r2SCAN+rVV10 run on Hg2Mo3Br8 (space group P-1) finished: cell volume = 734.5 Å³, number of formula units Z = 2, volume per atom = 28.25 Å³
PET-MAD-S 1.6 (machine-learned potential) run on Al3AgP2Te2 (space group P-4m2) finished: unit cell volume (Z = 1) = 201.7 Å³
r2SCAN+D3(BJ) run on gallium bismuth selenide (GaBiSe) (space group C2/m) finished: volume of the conventional unit cell = 344.4 Å³, number of formula units Z = 4
BEEF-vdW run on Pd2In (space group C2/m) finished: cell volume = 209.4 Å³, number of atoms in the cell = 12
r2SCAN+rVV10 run on Ga2SiS5 (space group P2) finished: volume of the conventional unit cell (64 atoms) = 1352 Å³
r2SCAN+rVV10 run on AsTeCl (space group P63mc) finished: cell volume = 160.8 Å³, number of atoms in the cell = 6, volume per atom = 26.80 Å³
DFT-r2SCAN run on niobium silicide (Nb5Si4) (space group Pnma) finished: volume of the unit cell (36 atoms) = 568.4 Å³, volume per atom = 15.79 Å³
DFT-PBEsol run on indium scandium oxide (InScO3) (space group C2/m) finished: unit cell volume = 252.0 Å³, number of formula units Z = 4
rVV10 run on HfSnSe4 (space group P-1) finished: unit cell volume = 162.2 Å³, number of formula units Z = 1, volume per atom = 27.04 Å³
r2SCAN+rVV10 run on CuAt (space group F-43m) finished: volume of the unit cell (Z = 4) = 237.7 Å³
DFT-r2SCAN run on MoNaSi2O6 (space group C2/c) finished: unit cell volume = 442.8 Å³, number of atoms in the cell = 40, volume per atom = 11.07 Å³
DFT-PBEsol run on ZnAl2Se4 (space group Fd-3m) finished: volume of the unit cell = 1177 Å³, number of atoms in the cell = 56, volume per atom = 21.01 Å³